Simulation summary

At the DFT-PBEsol level, CsRbPbBrI3 (Imm2) (remark: doubtful: the cell and its end members may not have kept one structure) shows an energy of mixing ΔE_mix (reference states: Cs2PbBrI3 and Rb2PbBrI3, both in space group Immm) of 0.281 meV per atom.